First-principles data

Calculations on Al4 As2 B5 Ga1 P8 (space group Cm, no. 8) with r²SCAN yield a unit-cell volume (40 atoms) of 652.6 Å³. Calculations on F2 Ga1 H4 Sc1 (space group I4/mmm, no. 139) with r²SCAN yield a unit cell volume of 211.2 Å³, a number of formula units Z of 2 and a volume per atom of 13.20 Å³. With GGA-PBE, we obtain for tungsten monophosphide (space group P-6m2, no. 187) a unit cell volume (Z = 1) of 29.34 Å³. With r²SCAN, we obtain for La5 O1 Si3 (space group I4/mcm, no. 140) a conventional cell volume of 940.0 Å³ and a number of formula units Z of 4.